According to r2SCAN+rVV10, rhombohedral O$_{3}$PbTi (No. 148) (absolute temperature 300 K) has a cubic force at classical thermal amplitudes (% of harmonic) of 16, a 100 × τ$_{4ph}$⁻¹/τ$_{total}$⁻¹ for heat-carrying modes of 7 and a coherence contribution to lattice thermal conductivity in percent of 7. According to r2SCAN+U+rVV10, orthorhombic Br$_{3}$FeK (No. 62) (absolute temperature 300 K) has a cubic force at classical thermal amplitudes (% of harmonic) of 25, a 100 × τ$_{4ph}$⁻¹/τ$_{total}$⁻¹ for heat-carrying modes of 10 and a coherence contribution to lattice thermal conductivity in percent of 21.